DFT results

1. AlGeO3 in P-31m, No. 162: G0W0 with spin-orbit coupling theoretical band gap 6.18 eV
2. Sc3VRu4 in P4/mmm, (110) surface, 8.8 Å film: r²SCAN theoretical band gap 0.00 eV
3. Pu3NpK3Se8 in R-3m, No. 166: HSE theoretical band gap 1.77 eV
4. ZnCs2O2 in I4/mmm, No. 139: r2SCAN+rVV10 theoretical band gap 2.51 eV
5. FeSrGe in P4/nmm, No. 129: HSE theoretical band gap 0.21 eV
6. AlInSTe in Pm, No. 6, (001) biaxial strain, ε = -1%: r2SCAN0 theoretical band gap 1.72 eV
7. Bi4Ca4O8IBr3 in Cm, No. 8: r²SCAN theoretical band gap 3.60 eV
8. B6PoO12 in R-3: r2SCAN+rVV10 theoretical band gap 1.87 eV